Q: What does r²SCAN+U give for SrCaMnTiO6 (space group P2_1)?
A: The E above hull is 12 meV/atom and the density ρ is 4.88 g/cc.

Q: What does r²SCAN with HSE06 band edges give for the point defect Sn_Bi in Bi4Ta2O11 (space group P-1) (2i site at (0.07, 0.05, 0.32))?
A: The emission linewidth at 300 K for electron capture by the 0 charge state is 0.60 eV.

Task: estimate the r²SCAN+D3(BJ) result for a neutral Al-on-Sb antisite (site 4 of 6) in In6AlPSb6 (space group P1) (28-atom cell, from the pure elements) (remark: doubtful).
Answer: defect formation enthalpy ΔHf 2.18 eV

Task: estimate the r2SCAN meta-GGA result for Y2CuN (space group Cmcm).
Answer: 400–700 nm absorption cross section per volume of a sphere in water in the small-particle limit 18 μm²/μm³ and 700–1350 nm absorption cross section per volume of a sphere in water in the small-particle limit 7.5 μm²/μm³